Simulation summary

hexagonal Ba2Sr3As3 (P63/mcm) was studied in r2SCAN+rVV10, where its unit-cell volume equals 544.6 Å³ and its number of formula units Z equals 2.

Within r2SCAN+D3(BJ), rhombohedral MgLu2SiO6 (R-3) is found to have a volume of the conventional unit cell (hexagonal axes) of 298.8 Å³ and a number of atoms in the cell of 30.

B2 RuGa (Pm-3m) was studied in LAK, where its unit cell volume equals 28.15 Å³, its number of atoms in the cell equals 2 and its volume per atom equals 14.07 Å³.

Within DFT (PBEsol), trigonal B8NAs4Sb3 (P3m1) is found to have a volume of the unit cell of 229.7 Å³ and a number of formula units Z of 1.

Within PW91, Fe3Sn (Pm-3m) is found to have a unit cell volume (Z = 1) of 55.37 Å³.

Within r2SCAN meta-GGA, hexagonal InGaAlAs3 (P63mc) is found to have a conventional cell volume of 295.8 Å³ and a number of atoms in the cell of 12.

Within r2SCAN+rVV10, cubic Ca3LaSb3 (P213) is found to have a cell volume V (Z = 4) of 866.3 Å³ and a volume per atom of 30.94 Å³.

rhombohedral Ca5Ga6As2 (R-3m) was studied in r2SCAN meta-GGA, where its volume of the unit cell (hexagonal axes, 39 atoms) equals 880.6 Å³.

Within r2SCAN+U, orthorhombic NiV2O5 (Amm2) is found to have a cell volume of 183.5 Å³ and a number of atoms in the cell of 16.

hexagonal K2AgAuTe2 (P-6m2) was studied in MACE-MPA-0 (machine-learned potential), where its cell volume (6 atoms) equals 200.5 Å³.

Within PET-MAD-S 1.6 (machine-learned potential), CsCl-type CsAu (Pm-3m) is found to have a unit cell volume of 77.01 Å³ and a number of atoms in the cell of 2.

tetragonal HfTiNbIn (P4mm) was studied in MACE-MPA-0 (machine-learned potential), where its volume of the conventional unit cell equals 79.44 Å³ and its number of atoms in the cell equals 4.

Within r2SCAN meta-GGA, orthorhombic MgFeIr (Imma) is found to have a unit cell volume (Z = 4) of 184.1 Å³.

Within DFT (PBEsol), triclinic Mg2Hg4Se3S3 (P1) is found to have a unit cell volume of 312.4 Å³, a number of formula units Z of 1 and a volume per atom of 26.03 Å³.

Within r2SCAN+U, Sr4Ta3VO12 (Im-3m) is found to have a unit cell volume of 518.0 Å³, a number of atoms in the cell of 40 and a volume per atom of 12.95 Å³.

Within HSEsol, spinel ZnCr2Se4 is found to have a volume of the conventional unit cell of 1136 Å³ and a number of formula units Z of 8.

Within PET-OMAD-S (machine-learned potential), monoclinic Ca2Zn2SeS3 (C2) is found to have a volume of the unit cell of 355.0 Å³ and a number of formula units Z of 2.

monoclinic ordered Ba0.5Sr0.25Ca0.25Se0.75S0.25 (Pm) was studied in PET-MAD-S 1.6 (machine-learned potential), where its cell volume V (8 atoms) equals 251.8 Å³.

SnSSe (I212121) was studied in DFT-LDA (remark: doubtful: it relaxed to a cell whose proportions differ from the given one's by over 8%), where its unit-cell volume equals 321.4 Å³ and its number of atoms in the cell equals 12.

Within r2SCAN meta-GGA, orthorhombic BaCoS2 (Pmmn) is found to have a cell volume V (Z = 2) of 183.0 Å³.

silicon (Si) was studied in r2SCAN+rVV10, where its unit cell volume (8 atoms) equals 160.2 Å³.

Within r2SCAN+rVV10, orthorhombic Ba2CdAs2 (Cmc21) is found to have a unit cell volume of 645.2 Å³ and a number of formula units Z of 4.

Within r2SCAN+rVV10, ScInAl2N4 (C2/m) is found to have a volume of the conventional unit cell (16 atoms) of 161.0 Å³.

Within r2SCAN meta-GGA, BaCo2AsPO8 (R3) (remark: doubtful: the cell may not be fully relaxed) is found to have a conventional cell volume (hexagonal axes) of 487.4 Å³ and a number of atoms in the cell of 39.

WVRu6 (P-6m2) was studied in GAM, where its volume of the conventional unit cell (8 atoms) equals 111.6 Å³.

Within PBE0, titanium nitride (TiN) is found to have a unit cell volume of 74.40 Å³ and a number of atoms in the cell of 8.

orthorhombic tin monosulfide (SnS) (Cmce) was studied in rev-vdW-DF2, where its conventional cell volume (16 atoms) equals 403.0 Å³.

hexagonal ordered Hf0.5Ti0.5As0.5P0.5 (P63mc) was studied in DFT (PBEsol), where its unit-cell volume (8 atoms) equals 136.2 Å³ and its volume per atom equals 17.02 Å³.

monoclinic ZnZrNb2O8 (C2/c) was studied in r2SCAN+rVV10, where its cell volume (Z = 4) equals 531.8 Å³.

Within DFT (PBEsol), tetragonal Rb4OSe (P4/mmm) is found to have a volume of the conventional unit cell (Z = 1) of 198.7 Å³.

gamma-Nb4N3 (I4/mmm) was studied in DFT (PBEsol), where its volume of the unit cell equals 163.0 Å³ and its number of formula units Z equals 2.

Within DFT (PBEsol), ReFeAl (I4mm) is found to have a cell volume of 75.11 Å³, a number of atoms in the cell of 6 and a volume per atom of 12.52 Å³.